1. Cs3KW2S8 (P-3m1): r2SCAN+rVV10 shifted to the HSE06 gap RI (long-wavelength limit) 2.13, high-frequency dielectric constant 4.52, refractive index at 589 nm 2.29, Δn(λ → ∞) 0.043, refractive-index anisotropy at 589 nm 0.043, constringence 7.7
2. hexagonal lanthanum oxide, Zr atom occupying a La lattice site next to a Sr atom occupying a La lattice site (ZrLa–SrLa): HSE06 hybrid DFT E$_{bind}$ (energy cost of separating the pair) for E$_F$ at midgap 0.22 eV, E$_{bind}$ (energy cost of separating the pair) for E$_F$ at the CBM -0.04 eV
3. CoSn$_2$(100) (I4/mcm)/MoO$_2$(010) (P2$_1$/c) interface, coincidence cell 2: r2SCAN+rVV10 work of separation 0.764 J/m², shortest interfacial contact distance 2.11 Å, contact potential difference Φ(film) − Φ(substrate) -1.72 eV
4. Ba4RhO (Cmcm): r2SCAN meta-GGA ε$_2$ at 0.5 eV excluding the intraband (Drude) term 18, ε$_2$ at 0.75 eV excluding the intraband (Drude) term 21, ε$_2$ at 1 eV excluding the intraband (Drude) term 19, ε$_2$ at 1.25 eV excluding the intraband (Drude) term 11, ε$_2$ at 1.5 eV excluding the intraband (Drude) term 9.1, ε$_2$ at 2 eV excluding the intraband (Drude) term 8.9
5. SrCaAuSb (F-43m): DFT (PBEsol) direction-averaged hole mass m$_h$ (harmonic mean) 0.095 mₑ, Hill shear modulus 24.58 GPa, VRH-averaged elastic modulus E 62.74 GPa, elastic constant C$_{11}$ 93.44 GPa, elastic constant C$_{12}$ 23.34 GPa
6. MgCdIn$_4$Se$_8$ (No. 160): r2SCAN+rVV10 calculated smallest direct gap 0.48 eV
7. Rb$_4$NaCe$_3$Se$_8$ (No. 166): r2SCAN+rVV10 current spin polarisation P 100 %
8. YTaFe (No. 129): r2SCAN meta-GGA λ at the reflectance dip 610 nm, reflectance at the dip 48 %
9. Pd$_2$PtZn (No. 123): r2SCAN meta-GGA unscreened Drude plasma frequency ħω_p 6.20 eV, lowest principal unscreened plasma frequency 6.06 eV, localised surface plasmon Q factor (−ε$_1$/ε$_2$) for 633 nm light 0.49, solar-weighted absorptance of an optically thick sample 30 %, T$_{lum}$ (film thickness 10 nm) 22 %, hyperbolic bandwidth 0.00 eV
10. TiNbSi$_4$C$_6$ (No. 25): r2SCAN meta-GGA density of electronic states g(E) within roughly 0.4 eV on either side of the Fermi level 0.199 states/eV per atom
11. PbBrF (P4/nmm): r2SCANh elastic constant C$_{33}$ 33.3 GPa, elastic constant C$_{44}$ 20.2 GPa, elastic constant C$_{66}$ 29.9 GPa
12. Fe$_2$PdPtTe$_8$ (No. 12): DFT (PBEsol) cell parameter a 10.60 Å, b lattice parameter 7.730 Å, unit cell dimension c 8.559 Å, density 8.549 g/cc, average nearest-neighbor distance 2.575 Å, β angle of the conventional unit cell 127.4 degrees